Q: What does HSE06 + SOC give for the InSb–InP1−xSbx (x = 0.75) heterointerface (substrate: InSb(001)) (remark: a layer has next to no gap)?
A: The CBO (InP0.25Sb0.75 relative to InSb) is -0.203 eV, the VBO (InSb relative to InP0.25Sb0.75) is 0.029 eV, the calculated band gap of InSb is 0.077 eV and the calculated band gap of InP0.25Sb0.75 is -0.097 eV.

Q: What does r²SCAN with HSE06 band edges give for the point defect v_O in Lu2O6W [P212121] (4a (0.09, 0.84, 0.03), allowed μ_i giving the lowest defect ΔH_f)?
A: The formation energy (charge +2, Fermi level at VBM) is -4.99 eV, the formation energy (charge +1, Fermi level at VBM) is -1.11 eV, the formation energy (charge 0, Fermi level at VBM) is 2.81 eV and the formation energy (charge -1, Fermi level at VBM) is 7.25 eV.

Q: What does DFT (r2SCAN) give for the Mössbauer hyperfine parameters of 193Ir in Ge5Ir3Sm2 [Ibam]?
A: The site-averaged isomer shift δ_IS (rel. to Ir metal) is -0.06 mm/s.

Task: estimate the hybrid DFT (HSE06) result for Ge2NiY2 [C2/m].
Answer: max abs(m) in Y atomic spheres 0.14 μB

Task: estimate the HSE06 + SOC result for electrons in ZnGeF6 [R-3].
Answer: Seebeck coefficient (1e+18 cm⁻³ doping, 300 K) -412 uV/K, Seebeck coefficient (1e+19 cm⁻³ doping, 300 K) -220 uV/K and Seebeck coefficient (1e+20 cm⁻³ doping, 300 K) -72 uV/K

Q: What does DFT (r2SCAN) give for Sr3CaRhO6 [R-3c]?
A: The calculated energy band gap is 0.12 eV.

Q: What does DFT (r2SCAN) give for Bi3CuZr5 [P63/mcm]?
A: The rms atomic displacement of zirconium per Cartesian direction at 298 K is 0.076 Å, the rms atomic displacement of copper per Cartesian direction at 298 K is 0.093 Å and the rms atomic displacement of bismuth per Cartesian direction at 298 K is 0.074 Å.

Task: estimate the DFT (r2SCAN) result for Heusler Au2GdIn (remark: metallic, and in good metals electrons carry most of the heat).
Answer: bulk/shear modulus ratio 4.36, longitudinal sound velocity 3.13 km s⁻¹, transverse elastic wave velocity v_t 1.31 km s⁻¹, average acoustic velocity 1.49 km s⁻¹, Debye temperature 159 K and minimum phonon thermal conductivity 0.42 W/m-K

Task: estimate the DFT (LDA) result for Hg3Zn3S4Se2 [Pmm2].
Answer: calculated E_gap (HOMO-LUMO) 0.018 eV

Q: What does vdW-DF-cx give for the (20-1) surface plane of TaTe6Zr2 [C2/m]?
A: The surface formation energy is 0.23 J/m2.

Task: estimate the optB88-vdW result for the (010) surface of Tl2PdClBr3 [Amm2] (15.2 Å film).
Answer: E_vac − E_CBM 4.19 eV

Q: What does r²SCAN+U+rVV10 give for Cl6PaTi [C2/m]?
A: The cell volume per atom is 27.0 Å³ per atom.

Q: What does r²SCAN+rVV10 give for BaI8ThTl2 [P2/m]?
A: The mean Tl Bader volume is 34.1 Å³, the mean Ba Bader volume is 30.3 Å³, the mean Th Bader volume is 23.1 Å³ and the mean I Bader volume is 55.7 Å³.

Q: What does r²SCAN+rVV10 give for amorphous Si15Ge6Se54Te25 (remark: a learned potential made the glass; this method failed its lab check; its conductivities tend to be low)?
A: The Allen–Feldman thermal conductivity κ_AF at T = 600 K is 0.123 W/m-K.

Q: What does r²SCAN+rVV10 give for Se9V2 [C2/c]?
A: The Se–Se nearest-neighbor distance is 2.29 Å and the shortest V–Se distance is 2.53 Å.

Q: What does r²SCAN+rVV10 give for CdInAsS [R3m]?
A: The shear modulus is 23 GPa and the modulus of elasticity is 61 GPa.

Q: What does PET-MAD-S 1.6 (machine-learned potential) give for AsBa2Cu2P [P-6m2]?
A: The C44 is 35.37 GPa, the ν (Hill average) is 0.239, the longitudinal wave speed c_L in a polycrystal is 4.259 km s⁻¹, the transverse elastic wave velocity in the polycrystal is 2.495 km s⁻¹ and the Debye characteristic temperature from elastic data is 284.7 K.

Task: estimate the DFT (r2SCAN) result for Pd9Pt3Sr [C2/m].
Answer: real permittivity ε′ at 633 nm -10 and ε_2 at 633 nm 19

Task: estimate the DFT (r2SCAN) result for Ag2AlZn3 [C2/c].
Answer: free-carrier plasma energy without interband screening 7.30 eV, minimum unscreened ħω_p over polarizations 6.84 eV, lowest plasmon energy 11.26 eV, −ε_1/ε_2 at 633 nm 1.4, opaque-surface solar absorptance α_sol 19 % and luminous transmittance T_lum for a 10 nm thin film 19 %

Q: What does DFT (r2SCAN) give for the (10-10) surface plane of Co12Hf2P7 [P-6] (terminated by Co over P, Co and Co and, on the other side, terminated by Co over P and Hf)?
A: The mean surface energy γ is 2.05 J/m2 and the tensile surface stress averaged over both faces and all in-plane directions is 1.1 N/m.

Q: What does r²SCAN+rVV10 give for OsI2Cl8 [C2/m]?
A: The DOS at E_F with SOC is 0.06 per eV per atom.

Q: What does DFT (r2SCAN) give for ordered Mg0.25Zn0.75O [Cm] (T/K = 600)?
A: The κ_lat is 12 W/m-K, the k_L (no isotope scattering) is 13 W/m-K, the lattice thermal conductivity including grain-boundary scattering (100 nm grains) is 7.9 W/m-K, the lattice thermal diffusivity is 3.7 mm²/s, the C_V per unit volume is 3.28 MJ/(m³ K) and the anharmonic phonon line width in % of frequency (heat-capacity-weighted average) is 2.3.

Task: estimate the DFT (r2SCAN) result for Nb6NiRh [Pm-3].
Answer: real permittivity ε′ at 633 nm -6.0 and ε_2 at 633 nm 38

Task: estimate the DFT (r2SCAN) result for NiTaZn [P-62m].
Answer: K_0 196 GPa

Q: What does DFT (r2SCAN) give for ordered Hf0.5Ti0.5C [R-3m]?
A: The enthalpy of formation is -0.99 eV/atom.

Q: What does r²SCAN+rVV10 shifted to the HSE06 gap give for CsSb2 [C2/m]?
A: The long-wavelength refractive index is 2.90, the electronic part of the relative permittivity (ε_el) is 8.39, the real refractive index (589 nm) is 3.86, the Δn (long-wavelength limit) is 0.590, the optical anisotropy Δn (589 nm) is 1.287 and the E_onset (direct absorption, α = 1/μm) is 1.63 eV.

Task: estimate the DFT (r2SCAN) result for Rh2In [Pnma].
Answer: mean Rh Bader volume 16.4 Å³ and mean In Bader volume 14.2 Å³

Task: estimate the DFT (r2SCAN) result for GeMn2Nb4 [Cmmm].
Answer: shear modulus 103 GPa and modulus of elasticity 254 GPa

Task: estimate the optB88-vdW result for As2Ga7N3Sb2 [P1].
Answer: DOS near E_F (about ±0.4 eV) 0.132 states/eV per atom

Q: What does the study of adsorption in HSE06+D4 (starting from r²SCAN's structures) give for the (100) surface plane of As4Hf10NbSi20Ta [P-1]?
A: The adsorption energy of hydrogen from HSE06 with the D4 dispersion correction is -0.24 eV, the adsorption energy E_ads of OH calculated using HSE06 with the D4 dispersion correction is 0.34 eV and the E_ads(H) − E_ads(OH) (HSE06+D4) is -0.58 eV.

Q: What does DFT-PBEsol give for Ag2Au3Ba [P6/mmm]?
A: The lowest q = 0 optical phonon frequency ν_opt (minus sign if imaginary) is 39.12 cm^-1.

Task: estimate the r²SCAN+U+rVV10 shifted to the HSE06 gap result for BrClH2Mn2O2 [P3m1].
Answer: E_onset (direct absorption, α = 1/μm) 4.85 eV, calculated excess of the optical onset over the energy gap 0.91 eV, E_onset (direct absorption, α = 10/μm) 5.60 eV, α at 589 nm (direct transitions only) 0.00 per μm and ideal solar cell efficiency for a 0.5 μm thick absorber with direct absorption only 0.0 %